Crystal  Space group  Theory  Unit cell volume [Å³]  Number of formula units Z
Li2MgCdSb2  P-4m2  DFT (LDA)  138.3  1